crystal	space group	method	result
lithium antimonide (Li3Sb)	P4/mmm	DFT-PBEsol	cell volume V (Z = 1) 71.70 Å³
indium vanadium selenide (In3VSe4)	I-43m	DFT-r2SCAN	cell volume V (16 atoms) 452.2 Å³